Calculated properties

1. olivine-type ErGeNaO4: DFT-r2SCAN heat of formation -2.72 eV per atom
2. monoclinic Br2CdO2Pb2 in C2/m, No. 12: r2SCAN+rVV10 (remark: without LO-TO splitting) highest phonon wavenumber at q = 0 (without LO–TO splitting) 460 cm-1
3. monoclinic AsBi3Te3 in P21/m, No. 11: HSE06 with spin–orbit coupling intrinsic Seebeck coefficient along the direction of highest electrical conductivity at room temperature -58 μV K⁻¹, intrinsic Seebeck coefficient along the direction of highest electrical conductivity at 600 K -83 μV K⁻¹, intrinsic Seebeck coefficient along the direction of highest electrical conductivity at 900 K -95 μV K⁻¹, undoped Seebeck coefficient along the second-best conducting direction at room temperature -46 μV K⁻¹, undoped Seebeck coefficient along the second-best conducting direction at 600 K -120 μV K⁻¹, undoped Seebeck coefficient along the second-best conducting direction at 900 K -138 μV K⁻¹
4. Na2LiUSe4 in Fmmm: DFT-r2SCAN energy above the hull (EAH) 28 meV/atom, E_coh per atom 3.83 eV per atom, mass density 5.21 g/cm3, formation energy with SOC -1.429 eV per atom
5. orthorhombic BaGeSr in Pnma, No. 62: DFT-r2SCAN elastic modulus c11 43.6 GPa, elastic modulus c12 14.5 GPa, elastic modulus c13 21.5 GPa, elastic modulus c22 51.4 GPa, elastic modulus c23 20.5 GPa, elastic modulus c33 47.5 GPa
6. orthorhombic Ru5Sc6Zn in Immm, No. 71: DFT-r2SCAN ε2^inter(0.5 eV) 66, ε2^inter(0.75 eV) 48, ε2^inter(1 eV) 35, ε2^inter(1.25 eV) 22, ε2^inter(1.5 eV) 15, ε2^inter(2 eV) 14
7. monoclinic BiF7Sn in P21/c, No. 14: DFT-r2SCAN elastic modulus c46 -19.6 GPa
8. Y2CuGe6 in Amm2, (001) surface, ending in 2 Ge over 2 Ge and Cu and, on the other side, ending in Y over Ge: DFT-r2SCAN averaged surface energy E_surf 1.11 J/m², mean tensile surface stress τ (in-plane average) 0.5 N/m
9. cubic In2Ir in Fm-3m, No. 225, (110) facet, thickness t = 4.5 Å: DFT (LDA) density of states N(E) averaged over approximately EF ± 0.2 eV 0.603 states/eV per atom
10. orthorhombic C2Co2Cr3FeY2 in Fmmm, No. 69: PET-OMat-S (machine-learned potential) (remark: not the ground state) K0 134 GPa
11. CsLaTeCl2 in Cmcm: r2SCAN+rVV10 mean Bader atomic volume of cesium 37.6 Å³, mean Bader atomic volume of lanthanum 22.9 Å³, mean Bader atomic volume of tellurium 52.7 Å³, mean Bader atomic volume of chlorine 36.6 Å³
12. trigonal Sc4Te9Y2 in P-3c1, No. 165: r2SCAN+rVV10 computed direct band gap with SOC 0.66 eV
13. monoclinic InS2Tl3 in C2/m, No. 12: r2SCAN+rVV10 computed Eg^SOC 0.00 eV
14. Rb5K3H8 in R-3m: r2SCAN+rVV10 energy above the hull (EAH) 5 meV/atom, E_coh per atom 1.89 eV per atom, mass density 2.32 g/cm3
15. BaLa4Sb5 in Immm: r2SCAN+rVV10 ε2^inter(3 eV) 9.4, ε2^inter(5 eV) 8.3
16. LiTlHgTe2 in C2/m: r2SCAN+rVV10 heat of formation -0.50 eV per atom